DFT results

Calculations on a (001)-oriented surface of ordered ZnSe0.5S0.5 [P-4m2] (outermost layer a half-occupied layer of Zn, subsurface Se, from the bulk band edges) with r2SCAN meta-GGA yield a surface ionization energy of 5.64 eV.
Calculations on a (100)-oriented surface of ZnAl2Te4 [I-4] with r2SCAN meta-GGA yield a surface ionization energy of 5.52 eV.
With vdW-DF3-opt1, we obtain for the (0001) surface of hexagonal YH3O3 [P63/m] (7.0 Å film) a surface ionization energy of 5.73 eV.
With r2SCAN+rVV10, we obtain for a (0001)-oriented surface of PoTe [P-3m1] a surface ionization energy of 5.42 eV.
Calculations on a (71-2)-oriented surface of Ba6TeSe2S3 [C2/m] (outermost layer Ba2SeS (out of Ba6TeSe2S3), subsurface Ba6TeSe2S3, from the bulk band edges) with r2SCAN+rVV10 yield a surface ionization energy of 4.36 eV.
With DFT-LDA, we obtain for a (001)-oriented surface of Tl2Pd3Se4 [Fmmm] (12.0 Å thick layer) a surface ionization energy of 4.81 eV.
With r2SCAN+rVV10, we obtain for a (110)-oriented surface of In2SiPo [I-42d] a surface ionization energy of 4.77 eV.
With HSE06 hybrid DFT, we obtain for a (110)-oriented surface of Al2Se3 [Imm2] (18.1 Å thick layer) a surface ionization energy of 6.81 eV.